DFT results

| Formula | Symmetry | System | Functional | Remark | Result |
|---|---|---|---|---|---|
| Mg5CdO6 | C2/m, #12 | electron carriers | r2SCAN with spin–orbit coupling | - | Seebeck coefficient at 900 K and a carrier concentration of 1e+18 cm⁻³ -500 μV K⁻¹; Seebeck coefficient at 900 K and a carrier concentration of 1e+19 cm⁻³ -304 μV K⁻¹; Seebeck coefficient at 900 K and a carrier concentration of 1e+20 cm⁻³ -130 μV K⁻¹ |
| Cd5Te4S(11-20) surface | P3m1, #156 | - | r2SCAN+rVV10 | - | surface energy 0.3 J/m² |
| Tl3Cd2I7 | Pbam | - | r2SCAN+rVV10 | - | energy above hull (E_hull) 12 meV/atom; atomization energy per atom 2.37 eV/atom; mass density 6.30 g cm⁻³; DFT+SOC formation energy -0.665 eV/atom |
| Li2NpPuBr8 | P-1, #2 | - | r2SCAN+rVV10 | - | net magnetization 0.29 T |
| WOBr4 | I4, #79 | - | r2SCAN+rVV10 | - | mean W Bader volume 11.4 Å3; mean O Bader volume 13.2 Å3; mean Br Bader volume 33.1 Å3 |
| Pd8Al7Ga | Fd-3m, #227 | distant dopant pair | HSEsol | doubtful: it includes the strain energy of another functional's geometry | energy change ΔE on forming the pair from isolated defects 0.017 eV |
| NbMnRu2 | P4/mmm, #123 | - | r²SCAN | - | Mn–Ru nearest-neighbor distance 2.68 Å; Nb–Ru nearest-neighbor distance 2.69 Å |
| CaAgAu | Pnma, #62 | - | r²SCAN | - | free-carrier plasma frequency 4.24 eV; rms electron group velocity at EF 6.43 ×10⁵ m/s; ρ0 × λ 18.9 ×10⁻¹⁶ Ω m²; plasma frequency along the direction where it is lowest 4.15 eV; maximum plasma energy ħω_p 4.39 eV; ρλ product along the best axis 18.5 ×10⁻¹⁶ Ω m² |
| SrZn2P2 | P-3m1 | - | r²SCAN | - | phonon free energy Fph(50 K) 34 meV/atom; phonon free energy Fph(100 K) 30 meV/atom; phonon free energy Fph(200 K) 13 meV/atom; phonon free energy Fph(298 K) -16 meV/atom; phonon free energy Fph(600 K) -145 meV/atom; phonon free energy Fph(1000 K) -375 meV/atom |
| Y5CoTe4 | I4/m, #87 | - | r2SCAN+rVV10 | - | EFG Vzz (Co) -11.7 ×10²¹ V/m²; Co-site field-gradient asymmetry parameter 0.02; modulus of the cobalt nuclear quadrupole coupling e²Qq/h 119 MHz; maximum cobalt nuclear quadrupole resonance (NQR) frequency 25.5 MHz; EFG Vzz (Te) 5.75 ×10²¹ V/m²; Te-site field-gradient asymmetry parameter 0.68 |
| GaNb2Te4 | C2/m, #12 | - | r2SCAN+rVV10 | - | unscreened plasma energy of the conduction electrons 2.35 eV; unscreened plasma energy (minimum over polarisation directions) 1.59 eV; first (lowest) plasmon energy 17.88 eV; total solar absorptance of an opaque surface 57 %; daylight transmittance of a 10 nm film 31 %; spectral width of the hyperbolic regime 0.00 eV |
| Mg2Ga3 | R-3m, #166 | - | HSE06 | - | min. optical phonon freq. at Γ (imag. as negative) 50.97 cm⁻¹ |